{"formula": "RhTa6Ti", "sg": "Amm2", "xc": "r²SCAN", "bulk modulus [GPa]": 202}
{"formula": "Ru6TaHf5", "sg": "Immm", "xc": "r²SCAN", "bulk modulus [GPa]": 218}
{"formula": "Ti2Rh9Cu", "sg": "P4/mmm", "xc": "r²SCAN", "bulk modulus [GPa]": 249}
{"formula": "Ho2Te5O13", "sg": "P-1", "xc": "r2SCAN+rVV10", "bulk modulus [GPa]": 49}